Calculated properties

DFT (r2SCAN) predicts that InAlMoO6 (space group P42nm) has a vibrational entropy (50 K) of 6.3 J/(mol K), a vibrational entropy (100 K) of 29.7 J/(mol K), a vibrational entropy (200 K) of 89.1 J/(mol K), a vibrational entropy (298 K) of 146.7 J/(mol K), a vibrational entropy (600 K) of 277.2 J/(mol K) and a vibrational entropy (1000 K) of 385.2 J/(mol K).
r2SCAN+U gives MnAsO₄·H₂O (space group C2/c) a vibrational entropy (100 K) of 31.5 J/(mol K), a vibrational entropy (200 K) of 86.4 J/(mol K), a vibrational entropy (298 K) of 135.0 J/(mol K), a vibrational entropy (600 K) of 246.6 J/(mol K) and a vibrational entropy (1000 K) of 343.8 J/(mol K).
DFT (r2SCAN) predicts that NaY(PO₄)F (space group C2/m) has a vibrational entropy (50 K) of 9.6 J/(mol K), a vibrational entropy (100 K) of 41.6 J/(mol K), a vibrational entropy (200 K) of 106.4 J/(mol K), a vibrational entropy (298 K) of 159.2 J/(mol K), a vibrational entropy (600 K) of 273.6 J/(mol K) and a vibrational entropy (1000 K) of 368.8 J/(mol K).
r2SCAN+U predicts that CaCo₂F₆ (space group P3̄1m) has a vibrational entropy (50 K) of 15.3 J/(mol K), a vibrational entropy (100 K) of 56.7 J/(mol K), a vibrational entropy (200 K) of 146.7 J/(mol K), a vibrational entropy (298 K) of 218.7 J/(mol K), a vibrational entropy (600 K) of 363.6 J/(mol K) and a vibrational entropy (1000 K) of 475.2 J/(mol K).
r2SCAN+rVV10 gives Cs₂PbCl₆ (space group Fm3̄m) a vibrational entropy (50 K) of 77.4 J/(mol K), a vibrational entropy (100 K) of 173.7 J/(mol K), a vibrational entropy (200 K) of 305.1 J/(mol K), a vibrational entropy (298 K) of 389.7 J/(mol K), a vibrational entropy (600 K) of 542.7 J/(mol K) and a vibrational entropy (1000 K) of 657.0 J/(mol K).
DFT (r2SCAN) gives YbAuIn (space group P6̄2m) a vibrational entropy (50 K) of 28.8 J/(mol K), a vibrational entropy (100 K) of 68.1 J/(mol K), a vibrational entropy (200 K) of 116.1 J/(mol K), a vibrational entropy (298 K) of 145.2 J/(mol K), a vibrational entropy (600 K) of 197.1 J/(mol K) and a vibrational entropy (1000 K) of 235.2 J/(mol K).
r2SCAN+rVV10 predicts that K₄HgAs₂ (space group R3̄m) has a vibrational entropy (50 K) of 64.4 J/(mol K), a vibrational entropy (100 K) of 149.1 J/(mol K), a vibrational entropy (200 K) of 257.6 J/(mol K), a vibrational entropy (298 K) of 324.8 J/(mol K), a vibrational entropy (600 K) of 445.2 J/(mol K) and a vibrational entropy (1000 K) of 534.1 J/(mol K).
DFT (r2SCAN) predicts that nordenskiöldine (CaSn(BO₃)₂) has a vibrational entropy (50 K) of 6 J/(mol K), a vibrational entropy (100 K) of 31 J/(mol K), a vibrational entropy (200 K) of 92 J/(mol K), a vibrational entropy (298 K) of 147 J/(mol K), a vibrational entropy (600 K) of 277 J/(mol K) and a vibrational entropy (1000 K) of 391 J/(mol K).
r2SCAN+rVV10 predicts that RbK₃Au₂As₂ (space group Pm) has a vibrational entropy (50 K) of 76.8 J/(mol K), a vibrational entropy (100 K) of 173.6 J/(mol K), a vibrational entropy (200 K) of 296.8 J/(mol K), a vibrational entropy (298 K) of 373.6 J/(mol K), a vibrational entropy (600 K) of 511.2 J/(mol K) and a vibrational entropy (1000 K) of 612.8 J/(mol K).
DFT (r2SCAN) gives La₈O₈Te₃Se (space group P4/mmm) a vibrational entropy (50 K) of 82 J/(mol K), a vibrational entropy (100 K) of 228 J/(mol K), a vibrational entropy (200 K) of 460 J/(mol K), a vibrational entropy (298 K) of 628 J/(mol K), a vibrational entropy (600 K) of 954 J/(mol K) and a vibrational entropy (1000 K) of 1204 J/(mol K).
r2SCAN+rVV10 gives Mn₃PtS₈ (space group R3̄m) a vibrational entropy (50 K) of 23 J/(mol K), a vibrational entropy (100 K) of 79 J/(mol K), a vibrational entropy (200 K) of 203 J/(mol K), a vibrational entropy (298 K) of 302 J/(mol K), a vibrational entropy (600 K) of 497 J/(mol K) and a vibrational entropy (1000 K) of 647 J/(mol K).
DFT (r2SCAN) predicts that chalcopyrite CuAlS₂ has a vibrational entropy (50 K) of 10.0 J/(mol K), a vibrational entropy (100 K) of 32.0 J/(mol K), a vibrational entropy (200 K) of 73.6 J/(mol K), a vibrational entropy (298 K) of 106.0 J/(mol K), a vibrational entropy (600 K) of 170.4 J/(mol K) and a vibrational entropy (1000 K) of 220.0 J/(mol K).
r2SCAN+U gives Sc2VO5 (space group P1) a vibrational entropy (50 K) of 4.8 J/(mol K), a vibrational entropy (100 K) of 24.0 J/(mol K), a vibrational entropy (200 K) of 80.0 J/(mol K), a vibrational entropy (298 K) of 132.0 J/(mol K), a vibrational entropy (600 K) of 250.4 J/(mol K) and a vibrational entropy (1000 K) of 347.2 J/(mol K).
DFT (r2SCAN) predicts that CaF₂ (space group P4₂/mnm) has a vibrational entropy (50 K) of 6.3 J/(mol K), a vibrational entropy (100 K) of 21.9 J/(mol K), a vibrational entropy (200 K) of 53.7 J/(mol K), a vibrational entropy (298 K) of 78.3 J/(mol K), a vibrational entropy (600 K) of 126.9 J/(mol K) and a vibrational entropy (1000 K) of 164.4 J/(mol K). When CaF2 (Fm-3m) is measured, the standard entropy is 68.87 J/(mol K).
DFT (r2SCAN) gives olivine-type NaHoGeO₄ a vibrational entropy (50 K) of 9.8 J/(mol K), a vibrational entropy (100 K) of 38.5 J/(mol K), a vibrational entropy (200 K) of 98.7 J/(mol K), a vibrational entropy (298 K) of 147.7 J/(mol K), a vibrational entropy (600 K) of 253.4 J/(mol K) and a vibrational entropy (1000 K) of 338.1 J/(mol K).
r2SCAN+rVV10 predicts that RbBa₄Sb₃O (space group I4/mcm) has a vibrational entropy (50 K) of 84.6 J/(mol K), a vibrational entropy (100 K) of 193.5 J/(mol K), a vibrational entropy (200 K) of 331.2 J/(mol K), a vibrational entropy (298 K) of 417.6 J/(mol K), a vibrational entropy (600 K) of 571.5 J/(mol K) and a vibrational entropy (1000 K) of 685.8 J/(mol K).